We ran PBEsol+SOC on EuIrPb in No. 129 (at 4 GPa) and found that its near-Fermi-level density of states (DOS, window half-width ≈ 0.2 eV) is 2.074 states/eV per atom, its largest atomic spin magnetic moment is 6.421 μB and its magnitude of the largest atomic orbital magnetic moment is 0.502 μB.
When SrOsO₅ in No. 9 is calculated with r²SCAN shifted to the HSE06 gap, the refractive index nc at 589 nm is 2.32, the nb(589 nm) is 2.57 and the RI (589 nm, ⊥ bc plane) is 2.64.
We ran r2SCAN on Ba₃SrOs₂O₉ in No. 164 and found that its enthalpy of formation is -2.34 eV/atom.
When GeAsSe in No. 52 (+1.5% uniaxial strain along [100]) is calculated with LDA, the calculated Eg (direct) is 1.417 eV.
When Ac2Ir5B4 in Fmmm is calculated with r2SCAN, the PDOS(EF) of actinium 6d orbitals per eV per atom of Ac is 0.35, the PDOS(EF) of actinium 5f orbitals per eV per atom of Ac is 0.080, the PDOS(EF) of iridium 5d orbitals per eV per atom of Ir is 0.19 and the PDOS(EF) of boron 2p orbitals per eV per atom of B is 0.099.
We ran r²SCAN with HSE06 band edges on a Zn vacancy in stannite CuZn₂InS₄ in No. 121 (in the growth that favours it most) (remark: further charges may be stable) and found that its energy of formation for net charge -2 with the electron chemical potential at the VBM is 3.07 eV.
When Ca₂LaZn₉ in No. 166 is calculated with r2SCAN, the EFG tensor eigenvalue Vzz for Ca is -0.21 ×10²¹ V/m², the ηQ(Ca) is 0.00, the magnitude of CQ(Ca) is 0.211 MHz, the highest ν_NQR(Ca) is 0.045 MHz, the EFG tensor eigenvalue Vzz for La is 6.08 ×10²¹ V/m² and the ηQ(La) is 0.00.
When the (0001) surface plane of Ac₃O₄ in No. 162 is calculated with r2SCAN, the workfunction is 2.99 eV.
When Ag₄Br₂Cl₂F in No. 12 is calculated with r2SCAN, the mean combined spin moment of each Br atom and the polarization it induces is 0.09 μB and the mean combined spin moment of each Cl atom and the polarization it induces is 0.05 μB.
When Mg₂(SO₃)(SO₄) in No. 2 is calculated with r2SCAN, the second-order elastic constant C45 is -14.7 GPa, the second-order elastic constant C46 is -0.3 GPa and the second-order elastic constant C56 is -3.5 GPa.
We ran r2SCAN on Mg8Cu2In in C2/m and found that its CIE L* is 93, its CIE 1976 a* coordinate is 0.00, its colour coordinate b* is 0.00 and its metric chroma C*ab is 0.00.
When BaNiO₃ (barium nickelate) in No. 186 (+1.6% uniaxial strain along [1-100]) is calculated with PBEsol, the energy difference ΔE with respect to the unstrained lattice is 1.375 meV per atom and the axial stress under uniaxial loading (tensile positive) is 2.093 GPa.
When Ta₂ZnCl₆ in No. 12 is calculated with LDA (remark: doubtful: it includes the strain energy of another functional's geometry), the enthalpy of formation is -1.27 eV/atom.
We ran r²SCAN+U on NiSeO₃ (nickel selenite) in No. 62 (at 600 K) and found that its median mean free path Λ of thermal energy carriers is 9.5 nm, its median group velocity of heat-carrying phonons is 3.0 km/s and its median heat-carrier lifetime is 2.9 ps.
We ran r2SCAN on LaMgGe in No. 129 and found that its ratio of absorption cross-section to particle volume for a small sphere suspended in water at wavelengths of 400 to 700 nm is 9.8 μm²/μm³ and its ratio of absorption cross-section to particle volume for a small sphere suspended in water at wavelengths of 700 to 1350 nm is 3.3 μm²/μm³.
We ran r²SCAN+U on the (101) surface plane of Ba₂InMoO₆ in No. 139 (terminated by a half-occupied layer of In over BaO₃) and found that its local moment on the molybdenum atoms nearest the surface is 0.00 μB.
When the (11-23) surface plane of Y₂Mg₃Zn₃ in No. 160 is calculated with r2SCAN, the surface energy per unit area is 1.19 J/m².
When Ba₂LaSnS₅ in No. 36 is calculated with r²SCAN + SOC (remark: The undoped crystal's own electrons and holes change the coefficient by 10 μV/K or more up to 10²¹ per cm³ at 300 K, up to 10²¹ at 600 K and up to 10²¹ at 900 K, and the second set's often at heavier doping and lower temperature too. Those values, of which some even have their sign reversed, hang on the overlap, and on giving electrons and holes the same relaxation time. r2SCAN can close a real gap. HSE06 gives these bands no gap), the intrinsic Seebeck coefficient at 300 K with DOS scattering is 5 μV K⁻¹, the intrinsic Seebeck coefficient at 600 K with DOS scattering is 8 μV K⁻¹ and the intrinsic Seebeck coefficient at 900 K with DOS scattering is 12 μV K⁻¹.
We ran PET-MAD-S 1.6+D3(BJ) (machine-learned potential) on a 2D form of LaFI₂ (two layers, turned 180°, I over La) and found that its interlayer binding energy Eb of the two sheets is 0.224 J/m².
We ran r2SCAN on Ag₂Zr(PO₄)₂ in No. 147 and found that its ΔE_hull is 51 meV per atom, its cohesive energy is 5.38 eV/atom and its mass per unit volume is 4.45 g cm⁻³.
We ran r²SCAN + SOC on electrons in Tl3BSe3 in P21/m (remark: The undoped crystal's own electrons and holes change the coefficient by 10 μV/K or more up to 10¹⁸ per cm³ at 900 K, and the second set's often at heavier doping and lower temperature too. Those values hang on the gap, and on giving electrons and holes the same relaxation time. r2SCAN usually makes a gap too narrow. HSE06 gives these bands a gap of 1.10 eV) and found that its Seebeck coefficient S at T = 300 K and doping concentration 1e+18 cm⁻³ is -517 μV K⁻¹, its Seebeck coefficient S at T = 300 K and doping concentration 1e+19 cm⁻³ is -321 μV K⁻¹, its Seebeck coefficient S at T = 300 K and doping concentration 1e+20 cm⁻³ is -138 μV K⁻¹ and its Seebeck coefficient S at T = 300 K and doping concentration 1e+21 cm⁻³ is -28 μV K⁻¹.
We ran r²SCAN+rVV10 with HSE06 band edges on a trigonal BaMg₂P₂ (0001)/rhombohedral Ba₃Nb₂O₈ (0001) stack and found that its band offset VBM(BaMg₂P₂) − VBM(Ba₃Nb₂O₈) is 3.83 eV and its band offset CBM(BaMg₂P₂) − CBM(Ba₃Nb₂O₈) is -0.60 eV.
We ran r2SCAN on CoPtSn₄ in No. 166 and found that its imaginary part of the interband dielectric function at 0.5 eV is 38, its imaginary part of the interband dielectric function at 0.75 eV is 25, its imaginary part of the interband dielectric function at 1 eV is 27, its imaginary part of the interband dielectric function at 1.25 eV is 22, its imaginary part of the interband dielectric function at 1.5 eV is 18 and its imaginary part of the interband dielectric function at 2 eV is 27.
We ran r²SCAN with HSE06 band edges on Li at the Mg position in Mg₂ZnSe₂S in No. 36 (in the growth that favours it most) (remark: further charges may be stable) and found that its energy of formation for net charge +1 with the electron chemical potential at the VBM is 1.91 eV, its energy of formation for net charge 0 with the electron chemical potential at the VBM is 0.97 eV and its energy of formation for net charge -1 with the electron chemical potential at the VBM is 1.91 eV.